| Crystal | Symmetry | Functional | Result |
|---|---|---|---|
| ordered Sn0.5Ge0.5 | P3m1 | revTPSS | unit cell volume 231.3 Å³; number of atoms in the cell 8 |
| CoCu | P-6m2 | SevenNet-0 (machine-learned potential) | unit cell volume (Z = 1) 22.87 Å³ |
| magnesium bromide (MgBr2) | Fm-3m | PET-OMAD-S (machine-learned potential) | unit cell volume 305.8 Å³; number of atoms in the cell 12 |
| W2Se5O | I4/mmm | DFT-HSE06 | cell volume (Z = 2) 414.2 Å³; volume per atom 25.89 Å³ |
| NbPd2 | I4/mmm | vdW-DF | unit cell volume 100.9 Å³; number of atoms in the cell 6 |
| ordered In0.25Al0.5Ga0.25As0.25P0.75 | Pm | DFT-PBEsol | conventional cell volume 177.0 Å³; number of atoms in the cell 8 |
| CsAgO | I4/mmm | r2SCAN+rVV10 | conventional cell volume (Z = 8) 629.1 Å³ |
| Mg3Ga2O4 | P-3m1 | DFT-r2SCAN | volume of the conventional unit cell (Z = 8) 799.2 Å³; volume per atom 11.10 Å³ |
| Be2TeS | P-4m2 | DFT (LDA) | volume of the conventional unit cell (4 atoms) 69.63 Å³ |
| iron monotelluride (FeTe) | Amm2 | r2SCAN+rVV10 | volume of the unit cell 165.2 Å³; number of atoms in the cell 8 |
| B1 strontium sulphide | - | DFT-PBEsol | conventional cell volume 213.6 Å³; number of formula units Z 4 |
| face-centered cubic platinum | - | EAM (force field) | volume of the unit cell (4 atoms) 60.24 Å³ |
| rock-salt scandium antimonide | - | DFT-r2SCAN | conventional cell volume (8 atoms) 204.3 Å³ |
| YInAl4N6 | Cm | PET-OMat-S (machine-learned potential) | cell volume V (24 atoms) 297.4 Å³ |
| vacancy-ordered double perovskite cesium hexachlorotellurate | - | r2SCAN+rVV10 | conventional cell volume 1117 Å³; number of formula units Z 4; volume per atom 31.03 Å³ |
| HgZrS2 | P-3m1 | rev-vdW-DF2 | unit cell volume (4 atoms) 103.7 Å³ |